Computed values

We ran r²SCAN, quasi-harmonic to first order, at constant pressure, with the electrons' part, if any on orthorhombic MgPRu (space group Pnma) and found that its heat capacity at constant pressure at 300 K (r2SCAN) is 68.4 J/(mol K).
We ran r²SCAN, quasi-harmonic to first order, at constant pressure, with the electrons' part, if any on trigonal B21N5O24 (space group P312) and found that its heat capacity at constant pressure at 300 K (r2SCAN) is 590 J/(mol K).
We ran r²SCAN, quasi-harmonic to first order, at constant pressure, with the electrons' part, if any on CuHg2AlS4 (space group I-4) and found that its heat capacity at constant pressure at 300 K (r2SCAN) is 182.4 J/(mol K).
When monoclinic Al2Sn3Y2 (space group C2/m) is calculated with r²SCAN, quasi-harmonic to first order, at constant pressure, with the electrons' part, if any, the heat capacity at constant pressure at 300 K (r2SCAN) is 171.5 J/(mol K).
We ran r²SCAN, quasi-harmonic to first order, at constant pressure, with the electrons' part, if any on orthorhombic Au4Sc3Zn2 (space group Amm2) and found that its heat capacity at constant pressure at 300 K (r2SCAN) is 226.8 J/(mol K).
When orthorhombic B2C16Ca (space group Cmmm) is calculated with r²SCAN, quasi-harmonic to first order, at constant pressure, with the electrons' part, if any, the heat capacity at constant pressure at 300 K (r2SCAN) is 182 J/(mol K).
When tetragonal CSi3 (space group P-4m2) is calculated with r²SCAN, quasi-harmonic to first order, at constant pressure, with the electrons' part, if any, the heat capacity at constant pressure at 300 K (r2SCAN) is 71.6 J/(mol K).
When FeSbO4 (space group I41md) is calculated with r²SCAN, quasi-harmonic to first order, at constant pressure, with the electrons' part, if any, the heat capacity at constant pressure at 300 K (r2SCAN) is 111.6 J/(mol K).
When ErSiO (space group R-3m) is calculated with r²SCAN, quasi-harmonic to first order, at constant pressure, with the electrons' part, if any, the heat capacity at constant pressure at 300 K (r2SCAN) is 63.3 J/(mol K).
We ran r²SCAN, quasi-harmonic to first order, at constant pressure, with the electrons' part, if any on orthorhombic Cu2Lu2O5 (space group Pna21) and found that its heat capacity at constant pressure at 300 K (r2SCAN) is 182.7 J/(mol K).
We ran r²SCAN+rVV10, quasi-harmonic to first order, at constant pressure, with the electrons' part, if any on rhombohedral C4Nb3Zr (space group R-3m) and found that its heat capacity at constant pressure at 300 K (r2SCAN) is 152.0 J/(mol K).
We ran r²SCAN, quasi-harmonic to first order, at constant pressure, with the electrons' part, if any on tetragonal BTa4Zn (space group P4/mcc) and found that its heat capacity at constant pressure at 300 K (r2SCAN) is 138.0 J/(mol K).
We ran r²SCAN, quasi-harmonic to first order, at constant pressure, with the electrons' part, if any on zinc-blende CoSe and found that its heat capacity at constant pressure at 300 K (r2SCAN) is 46.8 J/(mol K).
When triclinic Mg4N4Zr (space group P-1) is calculated with r²SCAN, quasi-harmonic to first order, at constant pressure, with the electrons' part, if any, the heat capacity at constant pressure at 300 K (r2SCAN) is 171.9 J/(mol K).
When trigonal La2N9ReSrW2 (space group P3c1) is calculated with r²SCAN, quasi-harmonic to first order, at constant pressure, with the electrons' part, if any, the heat capacity at constant pressure at 300 K (r2SCAN) is 288 J/(mol K).
When orthorhombic NiSi3Y (space group Cmmm) is calculated with r²SCAN, quasi-harmonic to first order, at constant pressure, with the electrons' part, if any, the heat capacity at constant pressure at 300 K (r2SCAN) is 111.5 J/(mol K).